First-principles data

| Formula | Space group | System | Method | Remark | Result |
|---|---|---|---|---|---|
| PoSe2 | #164 | start: r²SCAN, carriers: holes | G₀W₀@r²SCAN, with spin-orbit coupling where it matters, averaged at 300 K, over all directions | - | direction-averaged hole mass from G0W0 0.25 m_e |
| cubic perovskite RbMgF3 | - | - | r2SCAN meta-GGA | - | rms atomic displacement of rubidium per Cartesian direction at 0 K 0.043 Å; rms atomic displacement of magnesium per Cartesian direction at 0 K 0.050 Å; rms atomic displacement of fluorine per Cartesian direction at 0 K 0.061 Å |
| HgCd2S3 (mercury cadmium sulfide) | #9 | sulfur interstitial | r²SCAN+rVV10 with HSE06 band edges | - | E_ZPL (electron capture, initial charge +1) 0.93 eV; relaxation energy E_rel (electron capture, initial charge +1) 0.49 eV; avg. phonon energy (e⁻ capture at q = +1) 30 meV; Huang–Rhys factor (lower bound) for electron capture in the +1 charge state 16.5; classical ΔEb for nonradiative electron capture at charge +1 0.10 eV; vertical emission energy for radiative electron capture by the +1 state 0.44 eV |
| CsNa2Au3Sb2 (cesium sodium gold antimonide) | #166 | - | HSE06 hybrid DFT | - | calculated band gap Eg 0.58 eV |
| ZnAg6Al intermetallic | #187 | on the lattice of MgAg6Al | HSE06 hybrid DFT | - | density of states within about 0.2 eV of the Fermi energy 0.268 states/eV per atom |
| Ag2BeSiSe4 | #82 | - | r2SCAN meta-GGA | - | ρ_calc 5.29 g/cc; decomposition energy ΔEd (compound minus competing phases) 15 meV atom⁻¹; cohesion energy 3.52 eV per atom |
| Sr5Ge2N6 | #15 | nitrogen interstitial | HSE06 hybrid DFT | further charges may be stable | acceptor ionization energy (-/0) 1.80 eV; transition level ε(-/0) measured down from the CBM 0.70 eV |
| Ag2TeO5 | #9 | - | r2SCAN meta-GGA | - | G 34.3 GPa; elastic modulus (E) 91.3 GPa; negative ratio of transverse to axial strain 0.33; ρ_calc 6.47 g/cc; modulus of hydrostatic compression 88.6 GPa; universal anisotropy 3.6 |
| LaMgGa intermetallic | #194 | - | PET-OMat-S (machine-learned potential) | - | heat of formation -0.42 eV per atom |
| CuMnO2F2 | #65 | - | r²SCAN+U+rVV10 | - | ρ_calc 4.69 g/cc |
| Y2HfCu4Ge4 (yttrium hafnium copper germanide) | #71 | - | r2SCAN meta-GGA | - | average Y Bader charge 1.65 e; average Hf Bader charge 1.57 e; average Cu Bader charge -0.24 e; average Ge Bader charge -0.97 e |
| Ca3In2Si3O12 | #230 | oxygen-site nitrogen | r²SCAN with HSE06 band edges | - | transition level ε(+/2+) measured from the VBM 1.27 eV; transition level ε(+/2+) measured down from the CBM 4.39 eV; transition level ε(0/+) measured from the VBM 1.90 eV; donor ionization energy (0/+) 3.76 eV; acceptor ionization energy (-/0) 2.98 eV; transition level ε(-/0) measured down from the CBM 2.69 eV |
| Zr7Au intermetallic | #123 | on the lattice of Nb7Au | HSE12s | - | density of states within about 0.2 eV of the Fermi energy 0.821 states/eV per atom |
| Sc3In3HfSe8 (scandium indium hafnium selenide) | #166 | - | r²SCAN+rVV10 | - | single-crystal elastic constant C11 89.0 GPa; single-crystal elastic constant C12 21.9 GPa; single-crystal elastic constant C13 20.2 GPa; single-crystal elastic constant C33 69.1 GPa; single-crystal elastic constant C44 24.3 GPa; single-crystal elastic constant C14 -8.5 GPa |
| tetragonal Na3PO4 | - | - | r2SCAN meta-GGA | - | r.m.s. amplitude of thermal vibration of Na along the c-axis at T = 298 K 0.139 Å; 298 K rms displacement ⟨u_⊥c²⟩^(1/2) of sodium atoms 0.116 Å; r.m.s. amplitude of thermal vibration of P along the c-axis at T = 298 K 0.086 Å; 298 K rms displacement ⟨u_⊥c²⟩^(1/2) of phosphorus atoms 0.078 Å; r.m.s. amplitude of thermal vibration of O along the c-axis at T = 298 K 0.118 Å; 298 K rms displacement ⟨u_⊥c²⟩^(1/2) of oxygen atoms 0.110 Å |
| Ga4SnSb2Te | #121 | - | HSEsol | - | calculated minimum direct band gap 0.81 eV; ρ_calc 5.59 g/cc; decomposition energy ΔEd (compound minus competing phases) 19 meV atom⁻¹ |
| HfVO4 (hafnium vanadium oxide) | #13 | - | HSE06 hybrid DFT | - | calculated minimum direct band gap 2.93 eV; ρ_calc 7.95 g/cc; decomposition energy ΔEd (compound minus competing phases) 22 meV atom⁻¹ |
| CuTl3As2Se2 | #115 | - | DFT (PBEsol) | - | cell volume per atom 27.7 Å3/atom |
| Ni2MnGeO6 | #146 | - | r²SCAN+U | - | rms atomic displacement of nickel per Cartesian direction at 0 K 0.037 Å; rms atomic displacement of manganese per Cartesian direction at 0 K 0.033 Å; rms atomic displacement of germanium per Cartesian direction at 0 K 0.033 Å; rms atomic displacement of oxygen per Cartesian direction at 0 K 0.050 Å |
| zinc selenide (110) (F-43m) grown on calcium metaniobate (100) (Pbcn) | - | - | r²SCAN+rVV10 | - | ideal work of separation 0.74 J/m²; shortest interfacial contact distance 1.94 Å; interface dipole Δ 3.37 eV |
| Ga27As26N | #216 | - | HSE06 hybrid DFT | - | calculated band gap Eg 0.57 eV |
| ZnNbO3F | #12 | at 600 K | r2SCAN meta-GGA | - | κL along a in a single 100 nm grain 1.7 W/m·K; intragrain lattice thermal conductivity along b for a grain size of 100 nm 3.0 W/m·K; intragranular κ_lat along the c axis (grain size 100 nm) 2.7 W/m·K |
| RbSrZnCl5 (rubidium strontium zinc chloride) | #15 | - | r²SCAN+rVV10 | - | E_hull 56 meV atom⁻¹; cohesion energy 3.56 eV per atom; ρ_calc 2.75 g/cc |
| YTa7O19 (yttrium tantalum oxide) | #188 | - | r2SCAN meta-GGA | - | average linear thermal expansion coefficient at 1000 K 7.3 ppm/K; average linear thermal expansion coefficient at 1300 K 7.4 ppm/K |
| Cu2In2TeS3 | C2 | - | r2SCAN meta-GGA | - | Cu phonon band center 110 cm⁻¹; In phonon band center 120 cm⁻¹; Te phonon band center 120 cm⁻¹; S phonon band center 253 cm⁻¹ |
| Pnma CaSc2O4(001) on Ia-3 AgSbF6(100) | - | - | r²SCAN+rVV10 with HSE06 band edges | - | valence band discontinuity ΔEv (positive if higher in CaSc2O4) 2.21 eV; conduction band discontinuity ΔEc (positive if higher in CaSc2O4) 4.07 eV |
| SrCaSn2Te4 (strontium calcium tin telluride) | #10 | positive charge carriers (holes) | HSE06 + spin-orbit coupling | - | thermopower S with 1e+18 carriers/cm³ at 600 K 442 uV/K; thermopower S with 1e+19 carriers/cm³ at 600 K 255 uV/K; thermopower S with 1e+20 carriers/cm³ at 600 K 126 uV/K; thermopower S with 1e+21 carriers/cm³ at 600 K 57 uV/K |
| BaMgTe2 (barium magnesium telluride) | #62 | barium-site potassium | r²SCAN+rVV10 with HSE06 band edges | further charges may be stable | acceptor ionization energy (-/0) 0.50 eV; transition level ε(-/0) measured down from the CBM 1.45 eV |
| AsSeF | #186 | - | DFT (PBEsol) | - | static dielectric constant ε0 77.2 |
| K4AgAuP2 (potassium silver gold phosphide) | #12 | - | r²SCAN+rVV10 | - | electron effective mass along the c axis 0.16 m_e; b-axis electron effective mass 0.69 m_e; electron mass parallel to the a-axis 0.87 m_e |
| IrPd2In4 | I4/mmm | - | r2SCAN meta-GGA | - | unscreened Drude plasma energy 6.06 eV; unscreened plasma energy (minimum over polarisation directions) 5.94 eV; lowest plasmon energy 11.77 eV; absorptance averaged over the solar spectrum in the opaque limit 39 %; daylight transmission at 10 nm thickness 37 %; spectral width of the hyperbolic regime 0.00 eV |
| Ca2IrZn7 intermetallic | #115 | - | r2SCAN meta-GGA | - | unscreened Drude plasma energy 5.21 eV; unscreened plasma energy (minimum over polarisation directions) 2.41 eV; lowest plasmon energy 12.84 eV; localised surface plasmon Q factor (−ε1/ε2) for 633 nm light 1.1; absorptance averaged over the solar spectrum in the opaque limit 25 %; daylight transmission at 10 nm thickness 33 % |